Computed values

We ran DFT-r2SCAN on Pb2Mg(BO3)2 (C2/m) and found that its m$_{e}$* is 0.52 m_e.
When Ag1 As1 Na2 S4 (No. 82) is calculated with rev-vdW-DF2 (remark: doubtful), the m$_{e}$* is 1.71 m_e.